crystal & symmetry & case & theory & remark & result \\
\hline
Pt4Ag3Sn & I4/mmm & -2.4% biaxial strain in the (110) plane & PET-OMAD-S (machine-learned potential) & - & V/N 15.8 Å^3/atom \\
glassy O-Sc (40 at.% Sc, balance O) & - & Hf substituting for Sc (Hf_Sc), avg. over sites & hybrid DFT (HSE06) & this method failed its lab check; a learned potential made the glass & trap level Et − Ev (+1/0) 4.95 eV; trap depth Ec − Et (+1/0) 0.53 eV; trap level Et − Ev (0/-1) 4.81 eV; trap depth Ec − Et (0/-1) 0.67 eV \\
Pb2BaP2 & R-3m & - & r2SCAN+rVV10 & - & theoretical band gap Eg 0.24 eV \\
ordered BaSn0.5Ge0.5 & Amm2 & - & MS2 & - & density of states within about 0.2 eV of the Fermi energy 0.358 states/eV per atom; mean Fermi speed 3.117 10⁵ m/s \\
EuZn2Sn2 & P21/m & - & DFT (r2SCAN) & - & ΔEf -0.40 eV per atom \\
ordered In0.625Ga0.375As & Pmm2 & ordered Pmm2 structure with 54% unlike-atom pairs & LAK & doubtful: it includes the strain energy of another functional's geometry & energy relative to the Pmm2 ordering with 38% unlike pairs 0.178 meV/atom \\
glassy Se0.44Ga0.28Ge0.28 & - & - & r2SCAN+rVV10 & a learned potential made the glass & specific heat capacity in the harmonic approximation at 100 K 0.224 J g⁻¹ K⁻¹; specific heat capacity in the harmonic approximation at 150 K 0.273 J g⁻¹ K⁻¹; specific heat capacity in the harmonic approximation at 200 K 0.297 J g⁻¹ K⁻¹; specific heat capacity in the harmonic approximation at 250 K 0.309 J g⁻¹ K⁻¹; specific heat capacity in the harmonic approximation at room temperature 0.316 J g⁻¹ K⁻¹; specific heat capacity in the harmonic approximation at 400 K 0.324 J g⁻¹ K⁻¹ \\
AlPtAuMg & F-43m & - & PET-OMat-S (machine-learned potential) & - & bulk modulus K 124 GPa \\